Calculated properties

Crystal	Space group	System	Functional	Remark	Result
AlNi5	Cmmm, No. 65	-	DFT (r2SCAN)	-	states at the Fermi level 0.65 per eV per atom
low-temperature WLa2O6	-	-	HSE06, of the electrons alone, at long wavelengths	-	birefringence 0.008; refractive index 2.091
ordered ScTe0.5S0.5	R-3m, No. 166	-	SevenNet-l3i5 (machine-learned potential)	-	lowest optical phonon at the zone centre (negative if imaginary) 105.7 cm⁻¹
Ga3Ni2Sc2	C2/m, No. 12	-	DFT (r2SCAN)	-	interband ε2 (3 eV) 12; interband ε2 (5 eV) 9.5
PdLaSb	P6_3mc, No. 186	-	r²SCAN+rVV10	-	permittivity at 633 nm (ε1) 1.9; permittivity at 633 nm (ε2) 22
Mg2Cr2S5	C2/m	-	r²SCAN+rVV10	-	theoretical least direct gap 1.43 eV
Pt4TaS7Se3	P3m1, No. 156	+2.25% [1-100]/[0001] shear strain	HSE06+D3(BJ)	-	theoretical band gap 0.0 eV
HfMgNa2S4	P2/m, No. 10	-	r²SCAN shifted to the HSE06 gap	-	refractive index at 589 nm (at 34° from c) 2.32; refractive index at 589 nm (at 16° from a) 2.53; refractive index at 589 nm (along b) 2.62
C16H14N2O3	P-1	-	r²SCAN+rVV10	-	electrons per atom (filled shells, N 2p) 3.6; band centre from the valence band top (filled shells, N 2p) -4.87 eV
AlZr6Mg	P4/mmm, No. 123	Mn-on-Mg substitution, 1 in every 4 substituted	BLYP	-	density of states within about 0.4 eV of the Fermi level 1.053 states/eV per atom; spin polarisation near the Fermi level -1.03 %; largest spin moment on one atom 3.585 μB
TeO2 on MgAl2Se4	-	-	HSE06 with r²SCAN's spin-orbit shift	-	theoretical lower sheet's gap 2.101 eV; theoretical upper sheet's gap 3.665 eV
Cd2Cs2S3	C2/m, No. 12	-	r²SCAN+rVV10	-	electron effective mass 0.31 electron masses
W2Zr2C3	C2/m, No. 12	-	DFT (r2SCAN)	-	shear modulus 129 GPa; Young's modulus 328 GPa; Poisson ratio 0.27; density 10.6 g/cm³; hydrostatic bulk modulus 229 GPa; universal anisotropy index 0.73
TaO	R-3m, No. 166	-	DFT (r2SCAN)	-	density of states within about 0.2 eV of the Fermi level 0.400 states/eV per atom; mean Fermi velocity 8.245 10⁵ m/s
ordered Sc0.25Ga0.75N	Cm, No. 8	Ho-on-Sc substitution, at the chemical potential limit most favorable to the defect	r²SCAN with HSE06 band edges	-	formation energy with Fermi level at valence band top (charge +1) 0.27 eV; formation energy with Fermi level at valence band top (charge 0) 0.53 eV
CdHg2Cs3Br9	P-3m1, No. 164	-	r²SCAN+rVV10	-	permittivity at 633 nm (ε1) 4.6; permittivity at 633 nm (ε2) 1.3
Sn3SbSe6	P2_1/m, No. 11	-	r²SCAN+rVV10	-	magnetic moment 0.0 μB per atom
Ga11ZnCo4	P2/m, No. 10	-	DFT (r2SCAN)	-	density 7.28 g/cm³; energy above competing phases 0 meV/atom; cohesive energy 3.42 eV/atom; states at Fermi level 0.35 per eV per atom
LaPS4	I41/acd	at 600 K	r²SCAN+rVV10	-	frequency below which heat is carried in 100 nm grains (50%) 34 cm-1; frequency below which heat is carried in 100 nm grains (90%) 74 cm-1
Mn3Al2Ge	Cmmm	-	DFT (r2SCAN)	-	plasma frequency 3.70 eV; rms Fermi velocity 4.20 ×10⁵ m/s; resistivity times mean free path 16.0 ×10⁻¹⁶ Ω m²; lowest plasma frequency 3.14 eV; highest plasma frequency 4.15 eV; resistivity times mean free path along best axis 12.3 ×10⁻¹⁶ Ω m²
AuAsO3	C2/m, No. 12	-	DFT (r2SCAN)	-	interband ε2 (3 eV) 0.45; interband ε2 (5 eV) 4.2
Pd6NiTa2	P4_2/mnm, No. 136	-	DFT (r2SCAN)	-	reflectance (450 nm) 57 %; reflectance (550 nm) 56 %; reflectance (633 nm) 55 %; reflectance (650 nm) 55 %
NbIr3Si4	R3	-	PBEsol+DMFT	-	theoretical band gap 0.0 eV
InBi3Sb4O12	P1	-	WC	doubtful: it includes the strain energy of another functional's geometry	energy of mixing from BiSbO3 and InSbO3 in the Pna21 structure 5.665 meV/atom